Computed values

Crystal & Space group & Theory & Electronic permittivity behind the polarons \\
\hline
monoclinic Rb$_3$BP$_2$ & C2/c, #15 & perturbation theory for the dielectric response (r2SCAN) & 4.02 \\
2H-PbI2 & P-3m1 & perturbation theory for the dielectric response (r2SCAN) & 5.66 \\